| crystal | space group | functional | result |
|---|---|---|---|
| trigonal Li2AmN2 | P-3m1, trigonal | DFT-r2SCAN | net magnetization 1.01 T; P(E_F) 100 % |
| monoclinic Cs5Np2F12 | C2/m, monoclinic | DFT-r2SCAN | net magnetization 0.20 T; P(E_F) 100 % |
| orthorhombic Ti4CBi2 | Pbam, orthorhombic | DFT-r2SCAN | net magnetization 0.066 T; P(E_F) 15 % |
| FePd4Cu3 | P4/mmm | DFT-r2SCAN | net magnetization 0.45 T; P(E_F) -32 % |
| Fe3Pd12Au | P4/mmm | DFT-r2SCAN | net magnetization 0.70 T; P(E_F) -47 % |
| tetragonal CoPa2MoO8 | I-4, tetragonal | r2SCAN+U | net magnetization 0.081 T |
| rhombohedral Cs4LaCe3S8 | R-3m, rhombohedral | r2SCAN+rVV10 | net magnetization 0.069 T |
| tetragonal ScMg3 | P4/mmm, tetragonal | DFT-r2SCAN | net magnetization 0.080 T; P(E_F) 24 % |
| rhombohedral Cs2RbEuCl6 | R-3m, rhombohedral | r2SCAN+rVV10 | net magnetization 0.18 T |
| Y5Sc5Sn6 | Amm2 | DFT-r2SCAN | net magnetization 0.037 T; P(E_F) 14 % |
| orthorhombic CsHgNpTe3 | Cmcm, orthorhombic | r2SCAN+rVV10 | net magnetization 0.21 T |
| rhombohedral Fe6IrGe | R-3m, rhombohedral | DFT-r2SCAN | net magnetization 2.03 T; P(E_F) -41 % |
| trigonal RbMnPuO6 | P312, trigonal | r2SCAN+U | net magnetization 0.31 T |
| Rh4IrCu | C2/m | DFT-r2SCAN | net magnetization 0.028 T; P(E_F) 1 % |
| monoclinic KCuRhBr6 | C2, monoclinic | r2SCAN+rVV10 | net magnetization 0.044 T |
| Co2FePaO6 | R3 | r2SCAN+U | net magnetization 0.50 T |